{"formula": "Zr₄NbRu₅", "sg": "P4/mmm", "xc": "r²SCAN", "Zr 4d electron count per atom (filled states)": 2.9, "barycentre of the filled part of the Zr 4d band referenced to the Fermi energy [eV]": -3.13, "Nb 4d electron count per atom (filled states)": 4.0, "barycentre of the filled part of the Nb 4d band referenced to the Fermi energy [eV]": -3.45, "Ru 4d electron count per atom (filled states)": 7.4, "barycentre of the filled part of the Ru 4d band referenced to the Fermi energy [eV]": -3.07}
{"formula": "CaMg₂Zn₃", "sg": "P6₃/mmc", "xc": "r²SCAN", "N(E_F) [per eV per atom]": 0.38}
{"formula": "CaYCuZn", "sg": "F-43m", "xc": "r²SCAN", "average volume per atom [Å³ per atom]": 22.1}
{"formula": "PrRh₂P₂", "sg": "P4/nmm", "case": "(100) surface plane, PrRh₂P₂ termination above PrRh₂P₂", "xc": "r²SCAN", "electron work function [eV]": 3.97}
{"formula": "ScFe₆Ge₄", "sg": "R3̄m", "case": "(0001) surface plane, Ge termination above 3 Fe", "xc": "r²SCAN", "μ_loc (topmost Fe atoms) [μB]": 2.89}
{"formula": "La21V8C12Bi7", "sg": "Fm-3m", "xc": "r²SCAN", "abs(m_spin) on V (SOC) [μB]": 0.39}
{"formula": "Ge₃As₄", "sg": "P4̄3m", "xc": "r2SCAN+rVV10", "formation enthalpy [eV atom⁻¹]": -0.01}
{"formula": "chalcopyrite copper aluminum diselenide", "case": "uniaxial strain ε = -0.5% along [001]", "xc": "HSE06", "computed energy band gap [eV]": 2.30, "expt.": "unstrained CuAlSe2 (I-42d): band gap 2.7 eV"}
{"formula": "ScAgS₂", "sg": "P3m1", "xc": "PBEsol", "stiffness matrix element C13 [GPa]": 65.08, "stiffness matrix element C33 [GPa]": 126.6, "stiffness matrix element C44 [GPa]": 13.82, "Poisson's ratio (Voigt–Reuss–Hill average)": 0.376, "polycrystalline longitudinal sound velocity [km/s]": 4.926, "transverse sound velocity v_t of the polycrystalline aggregate [km/s]": 2.195}
{"formula": "BaMgMnS₃", "sg": "Cmcm", "xc": "r²SCAN", "Pugh's ratio B/G": 1.87, "longitudinal sound velocity v_L [km/s]": 4.75, "transverse sound velocity [km/s]": 2.66, "v_m [km/s]": 2.96, "T_Debye [K]": 311, "glass limit of κ_lat [W m-1 K-1]": 0.70}
{"formula": "YCo₃B₂", "sg": "P6/mmm", "xc": "PBEsol", "ρ_ab (phonon-limited, 300 K) [uOhm cm]": 52.44, "ρ_c (phonon-limited, 300 K) [uOhm cm]": 5.829, "electron-phonon mass enhancement parameter λ": 0.292, "mean free path of electrons at 300 K [nm]": 8.059}
{"formula": "CoAs₂ (cobalt diarsenide)", "sg": "Pnnm", "xc": "r²SCAN", "width of the photon-energy range with hyperbolic dispersion [eV]": 0.37, "average imaginary part of the interband relative permittivity (800–2500 nm)": 5.6}
{"formula": "Ti₂Nb₂C₃", "sg": "C2/m", "xc": "r²SCAN", "remark": "metallic, and in good metals electrons carry most of the heat", "κ_e (Wiedemann–Franz, 300 K) [W m-1 K-1]": 26, "Pugh's ratio B/G": 1.63, "longitudinal sound velocity v_L [km/s]": 8.00, "transverse sound velocity [km/s]": 4.65, "v_m [km/s]": 5.15, "T_Debye [K]": 670, "glass limit of κ_lat [W m-1 K-1]": 1.8}
{"formula": "PdSb2", "sg": "Pnnm", "xc": "PET-OMAD-S (machine-learned potential)", "formation enthalpy [eV atom⁻¹]": -0.35}
{"formula": "double perovskite Sr₂CoTeO₆", "case": "temperature: 600 K", "xc": "r2SCAN+U", "median free path ℓ of the phonons that carry heat [nm]": 4.9, "median v_g (heat carriers) [km/s]": 2.7, "median lifetime of heat-carrying phonons [ps]": 1.7}
{"formula": "V₂MnNi₉", "sg": "P4/mmm", "xc": "r²SCAN", "plasma frequency ω_p [eV]": 2.15, "r.m.s. Fermi speed [×10⁵ m/s]": 2.52, "figure of merit ρ_0λ [×10⁻¹⁶ Ω m²]": 34.0, "min. plasma freq. [eV]": 1.77, "maximum Drude plasma frequency [eV]": 2.31, "ρλ along the most favorable axis [×10⁻¹⁶ Ω m²]": 29.3}